As1 Nb1 (space group P6_3/mmc, No. 194) / WC / unit cell volume: 68.68 Å³ / number of formula units Z: 2 / volume per atom: 17.17 Å³
Ga1 S4 Y6 (space group Cmcm, No. 63) / r²SCAN / unit cell volume: 1010 Å³ / number of atoms in the cell: 44